Calculated properties

Crystal & Symmetry & Case & Method & Remark & Result \\
\hline
lead uranate & Pbcm, no. 57 & Bi dopant on a Pb site, at the defect's most favorable μ limit & r²SCAN with HSE06 band edges & further charges may be stable & defect formation energy at mid-gap 0.11 eV \\
KCoOsP$_{2}$ & I$\bar{4}$m2, no. 119 & - & r2SCAN meta-GGA & - & unscreened Drude ħω_p 2.77 eV; smallest principal Drude plasma energy ħω_p 1.17 eV; lowest bulk plasmon energy 17.55 eV; solar energy absorption of an opaque layer 60 %; luminous transmittance of a 10 nm thick film 27 %; bandwidth of hyperbolic dispersion 0.00 eV \\